Simulation summary

Au1 Nb3 (P4/mmm, #123) | DFT (r2SCAN) | unit cell volume 71.28 Å³ | number of atoms in the cell 4